Q: What does r²SCAN give for the La-Au-In compound La₆Au₅In (Immm)?
A: The energy above hull is 65 meV/atom, the cohesive energy is 4.39 eV/atom, the states at Fermi level is 0.72 per eV per atom, the unenhanced Sommerfeld coefficient is 20.4 mJ/(mol K²), the density is 9.75 g/cm³ and the formation energy with spin-orbit coupling is -0.810 eV/atom.

In experiments on unstrained Ru (A3, P63/mmc), the Sommerfeld coefficient is 2.8 mJ/(mol K²).
Task: estimate the PBEsol+DMFT result for hcp ruthenium metal (Ru) (+3% uniaxial deformation along [112̄0]).
Answer: electronic heat capacity coefficient γ 2.232 mJ/(mol K²)

Task: estimate the r²SCAN result for the lithium nickel phosphide LiNi₂P₂ (I4/mmm).
Answer: vibrational entropy (50 K) 6.0 J/(mol K), vibrational entropy (100 K) 28.5 J/(mol K), vibrational entropy (200 K) 81.0 J/(mol K), vibrational entropy (298 K) 122.0 J/(mol K), vibrational entropy (600 K) 203.0 J/(mol K) and vibrational entropy (1000 K) 265.5 J/(mol K)

Task: estimate the r2SCAN+rVV10 result for amorphous Si₀.₈₉Al₀.₁₁O₀.₂₀₅N₁.₁₆ (remark: a learned potential made the glass).
Answer: vibrational entropy at 300 K 1.25 k_B per atom and zero-point energy 109 meV/atom

Q: What does r²SCAN give for MgCu₂SiSe₄ (I4̄2m)?
A: The isochoric heat capacity (50 K) is 63.2 J/(mol K), the isochoric heat capacity (100 K) is 121.6 J/(mol K), the isochoric heat capacity (200 K) is 168.8 J/(mol K), the isochoric heat capacity (298 K) is 184.0 J/(mol K), the isochoric heat capacity (600 K) is 195.2 J/(mol K) and the isochoric heat capacity (1000 K) is 198.4 J/(mol K).

Q: What does r²SCAN give for potassium hexafluoroplatinate(IV) (K2PtF6) (P3̄m1)?
A: The isochoric heat capacity (50 K) is 58.5 J/(mol K), the isochoric heat capacity (100 K) is 115.2 J/(mol K), the isochoric heat capacity (200 K) is 167.4 J/(mol K), the isochoric heat capacity (298 K) is 191.7 J/(mol K), the isochoric heat capacity (600 K) is 214.2 J/(mol K) and the isochoric heat capacity (1000 K) is 220.5 J/(mol K).

In the lab, DyTl3 (Pm-3m) shows a formation enthalpy of -32.6 kcal/mol, or -0.3534 eV/atom (AuCu3 type, 298 K, DTA).
Task: estimate the r²SCAN result for the Dy-Tl compound DyTl₃ (Pm3̄m) (remark: 4f levels left out).
Answer: energy above hull 0.0 meV/atom, states at Fermi level 0.47 per eV per atom, unenhanced Sommerfeld coefficient 4.40 mJ/(mol K²), density 12.27 g/cm³ and formation energy with spin-orbit coupling -0.329 eV/atom

Task: estimate the first-order quasi-harmonic phonons in HSE06 (with r2SCAN's k-mesh correction) result for Ga₄Si₃P₄N₁₂ (P4̄3n).
Answer: mean linear thermal expansion at 300 K by HSE06 2.1 10⁻⁶/K, mean linear thermal expansion from 300 to 1000 K by HSE06 3.4 10⁻⁶/K, mean Grüneisen parameter at 300 K by HSE06 0.54, thermal pressure coefficient at 300 K by HSE06 1.09 MPa/K, Reuss bulk modulus at 300 K by HSE06 176.1 GPa and heat capacity at constant pressure at 300 K by HSE06 340 J/(mol K)

Q: What does r2SCAN+U give for BaAcMnO4 (I4mm)?
A: The energy above hull is 12 meV/atom, the states at Fermi level is 0.13 per eV per atom, the unenhanced Sommerfeld coefficient is 2.10 mJ/(mol K²), the density is 7.68 g/cm³ and the formation energy with spin-orbit coupling is -2.968 eV/atom.

Task: estimate the r²SCAN result for InSc₄GeN₂ (P6̄m2).
Answer: energy above hull 81 meV/atom, cohesive energy 5.38 eV/atom, states at Fermi level 0.42 per eV per atom, unenhanced Sommerfeld coefficient 8.00 mJ/(mol K²) and density 5.06 g/cm³

Q: What does PBEsol+DMFT give for ThCr2Si2-type Co₂SrSi₂?
A: The electronic heat capacity coefficient γ is 5.485 mJ/(mol K²).

Task: estimate the r²SCAN result for BeCN₂ (I4̄2d).
Answer: volume at 300 K 9.56 Å³/atom, density at 300 K 2.13 g/cm³, static bulk modulus 89 GPa, bulk modulus at 0 K 86 GPa, bulk modulus at 300 K 86 GPa and heat capacity at constant pressure at 300 K 55.2 J/(mol K)

Q: What does r²SCAN give for the actinium vanadium nitride Ac₂VN₃ (C2/c)?
A: The energy above hull is 0.0 meV/atom, the cohesive energy is 5.69 eV/atom, the states at Fermi level is 0.45 per eV per atom, the unenhanced Sommerfeld coefficient is 6.30 mJ/(mol K²), the density is 9.05 g/cm³ and the formation energy with spin-orbit coupling is -1.343 eV/atom.

Task: estimate the r²SCAN result for Cu3Sn with Zn on 1 of 10 Sn sites.
Answer: volume change on forming from the elements -8.74 %, heat of formation -0.00517 eV/atom and energy above competing phases 0.024 eV/atom

Q: What does r²SCAN give for the cerium gadolinium nickel arsenide CeGdNi₂As₂ (P3̄m1)?
A: The energy above hull is 26 meV/atom, the cohesive energy is 4.98 eV/atom, the states at Fermi level is 0.49 per eV per atom, the unenhanced Sommerfeld coefficient is 6.96 mJ/(mol K²) and the density is 8.23 g/cm³.

Task: estimate the PBEsol+DMFT result for the Ir-Co-Al compound IrCoAl₂ (P4/mmm) ((001) in-plane biaxial strain of +1%).
Answer: electronic heat capacity coefficient γ 5.992 mJ/(mol K²)